DFT results

Calculations on rhombohedral Ti$_2$Pb$_3$C$_3$Sn$_2$ (space group R3m) with DFT-r2SCAN (remark: another spin order may be lower) yield a magnetic moment of 2.48 μB per formula unit.